Na<sub>4</sub>Al<sub>3</sub>Ge<sub>3</sub>O<sub>12</sub>I sodalite, at 300 kelvin | DFT-r2SCAN | frequency below which phonons contribute 50% of κ<sub>L</sub>: 35 cm⁻¹ | frequency below which phonons contribute 90% of κ<sub>L</sub>: 117 cm⁻¹
Al5 As3 Bi2 in #160 | MACE-MPA-0 (machine-learned potential) | lowest ω<sub>opt</sub>(Γ) (< 0 if imaginary): 30.46 cm⁻¹